Computed values

| compound | space group | case | theory | remark | result |
|---|---|---|---|---|---|
| HgZnSe2 | Pna2_1 | - | r2SCAN+rVV10 and r2SCAN | - | strongest infrared line wavenumber 161 cm⁻¹; intensity of the strongest IR band 107 km/mol; sum of IR intensities 730 km/mol; highest polar LO phonon frequency 234 cm⁻¹ |
| TiMo4 | R-3m | - | r2SCAN | - | electrical resistivity at 300 K 7.6 μΩ-cm |
| LaPd2Ga3 | P6/mmm | (10-11) surface, ending in half a plane of Ga over Pd | r2SCAN | - | work function 4.10 eV |
| Ba2FeScO5 | P21/m | - | r2SCAN+U | - | rigidity modulus 43.3 GPa; modulus of elasticity in tension 113 GPa; Poisson ratio 0.31; mass density 5.43 g/cm³; K 91.8 GPa; universal anisotropic index 2.4 |
| Cd4Bi | P-3m1 | - | r2SCAN | - | lowest optical phonon frequency at Γ (imaginary shown as negative) 11.10 cm⁻¹ |
| Ca2GeS3 | Immm | holes | HSE06 with spin–orbit coupling | - | max. power factor/τ (T = 300 K) 38 ×10¹⁰ W/(m K² s); max. power factor/τ (T = 600 K) 75 ×10¹⁰ W/(m K² s); max. power factor/τ (T = 900 K) 94 ×10¹⁰ W/(m K² s) |
| Pnma calcium scandate (101) on a Pmc2_1 AlGaN2(010) [wurtzite (10-10)] substrate | - | - | r2SCAN+rVV10 | - | minimum interfacial distance 1.90 Å; dipole potential step across the interface -1.55 eV |
| Pm-3m TiRu(100)/P-4m2 AlInAs2(100) [zincblende (110)] Schottky contact, coincidence cell 3 | - | - | r2SCAN+rVV10 with HSE06 band edges | this method failed a lab check: a barrier's change between two metals on one substrate | Ec − EF at the interface 0.635 eV; EF − Ev at the interface 0.763 eV |